| Compound | Space group | Functional | Result |
|---|---|---|---|
| BAl6N6As | R3m, #160 | PET-OMAD-S (machine-learned potential) | conventional cell volume (hexagonal axes, Z = 3) 472.1 Å³ |
| Ni4BPb | P4/mmm, #123 | HSE06 hybrid DFT | conventional cell volume (6 atoms) 76.50 Å³ |